Computed values

AgPtO3 in Cc by r2SCAN → total spin moment 1.0 μB per formula unit
Cs6Pb2O5 in C2/m by r²SCAN+rVV10 → total spin moment 0.00 μB per formula unit